DFT results

amorphous Si0.84Mg0.16O1.12N0.48 by r2SCAN+rVV10 (remark: a learned potential made the glass; this method failed its lab check; its conductivities tend to be low) → thermal conductivity at 100 K from Allen-Feldman theory 0.467 W m-1 K-1, thermal conductivity at 150 K from Allen-Feldman theory 0.702 W m-1 K-1, thermal conductivity at 200 K from Allen-Feldman theory 0.875 W m-1 K-1, thermal conductivity at 250 K from Allen-Feldman theory 1.00 W m-1 K-1, thermal conductivity at 400 K from Allen-Feldman theory 1.23 W m-1 K-1, thermal conductivity at 500 K from Allen-Feldman theory 1.31 W m-1 K-1
amorphous Hf0.84Lu0.16O0.768N0.768 by r2SCAN+rVV10 (remark: a learned potential made the glass; this method failed its lab check; its conductivities tend to be low) → thermal conductivity at 600 K from Allen-Feldman theory 0.962 W m-1 K-1